First-principles data

- Mg6CdZnO8 in P4/mmm, #123: r2SCAN vibrational entropy at 50 K 6 J/(mol K), vibrational entropy at 100 K 45 J/(mol K), vibrational entropy at 200 K 166 J/(mol K), vibrational entropy at 298 K 278 J/(mol K), vibrational entropy at 600 K 523 J/(mol K), vibrational entropy at 1000 K 720 J/(mol K)
- HfZrMoPd in P4mm, #99: r2SCAN energy above the ground-state hull 1 meV atom⁻¹, cohesive energy (E_coh) 5.88 eV per atom, total DOS at the Fermi energy 0.63 per eV per atom, band value of the electronic specific heat coefficient 5.92 mJ/(mol K²), theoretical density 10.71 g/cm^3, DFT+SOC formation energy -0.430 eV per atom